DFT results

| Crystal | Symmetry | Theory | Remark | Result | measured |
|---|---|---|---|---|---|
| C14H18BrClN2 | P-1 | r²SCAN+rVV10 | - | energy above the convex hull 244 meV atom⁻¹; cohesion energy 4.57 eV per atom; mass density 1.59 g/cc | - |
| YBi(PO<sub>4</sub>)<sub>2</sub> | I-4m2, no. 119 | DFT (r2SCAN) | - | energy above the convex hull 22 meV atom⁻¹; cohesion energy 5.66 eV per atom; mass density 5.39 g/cc; formation energy with SOC -2.623 eV per atom | - |
| Pr<sub>3</sub>Au<sub>3</sub>Bi<sub>4</sub> | I-43d, no. 220 | r²SCAN+rVV10 | 4f levels left out | energy above the convex hull 0.0 meV atom⁻¹; mass density 11.38 g/cc; formation energy with SOC -0.838 eV per atom | - |
| FrCmSe<sub>4</sub> | P4/nbm, no. 125 | r²SCAN+rVV10 | - | energy above the convex hull 0.0 meV atom⁻¹; mass density 7.11 g/cc; total moment μ<sub>tot</sub> 0.00 μB per formula unit; formation energy with SOC -1.295 eV per atom | - |
| LiCaTiF6 | Cc | r²SCAN+U | - | energy above the convex hull 13 meV atom⁻¹; mass density 3.05 g/cc | - |
| Ag2ZnF8 | P4/mcc | DFT (r2SCAN) | - | energy above the convex hull 28 meV atom⁻¹; cohesion energy 2.83 eV per atom; mass density 4.89 g/cc | - |
| palladium bromide | C2/c, no. 15 | r²SCAN+rVV10 | - | energy above the convex hull 21 meV atom⁻¹; cohesion energy 2.85 eV per atom; mass density 5.50 g/cc | PdBr2 (P21/c): cohesive energy 2.47 eV per atom (heats of formation); PdBr2 (monoclinic, P21/c): density 5.173 g/cm³ (289 K) |
| Ba2GaMoO6 | I4/mmm | r²SCAN+U | - | energy above the convex hull 42 meV atom⁻¹; mass density 6.87 g/cc | - |
| BaCa2SbP | P4mm | r²SCAN+rVV10 | - | energy above the convex hull 89 meV atom⁻¹; cohesion energy 3.83 eV per atom; mass density 3.26 g/cc; formation energy with SOC -1.230 eV per atom | - |
| CsBa2NpO5 | Immm | DFT (r2SCAN) | - | energy above the convex hull 0.0 meV atom⁻¹; cohesion energy 5.56 eV per atom; mass density 6.64 g/cc; formation energy with SOC -2.980 eV per atom | - |
| AgV2O6H | C2/c | DFT (r2SCAN) | - | energy above the convex hull 56 meV atom⁻¹; cohesion energy 5.06 eV per atom; mass density 3.56 g/cc | - |
| Rb<sub>3</sub>As<sub>2</sub>Cl<sub>9</sub> | P-3m1, no. 164 | r²SCAN+rVV10 | - | energy above the convex hull 0.0 meV atom⁻¹; cohesion energy 3.01 eV per atom; mass density 3.11 g/cc | - |
| C<sub>10</sub>H<sub>14</sub>N<sub>2</sub>O<sub>6</sub> | C2, no. 5 | r²SCAN+rVV10 | - | energy above the convex hull 217 meV atom⁻¹; cohesion energy 4.70 eV per atom; mass density 1.62 g/cc | - |
| Cs<sub>2</sub>Cu<sub>3</sub>NiF<sub>10</sub> | P-1, no. 2 | r²SCAN+U | - | energy above the convex hull 0.0 meV atom⁻¹; mass density 4.76 g/cc | - |
| CsRb<sub>2</sub>Np<sub>3</sub>S<sub>8</sub> | R3m, no. 160 | r²SCAN+rVV10 | - | energy above the convex hull 108 meV atom⁻¹; cohesion energy 4.60 eV per atom; mass density 4.56 g/cc; formation energy with SOC -1.613 eV per atom | - |
| Rb2Hg3UBr6 | No. 12 | r²SCAN+rVV10 | - | energy above the convex hull 138 meV atom⁻¹; cohesion energy 2.82 eV per atom; mass density 5.42 g/cc | - |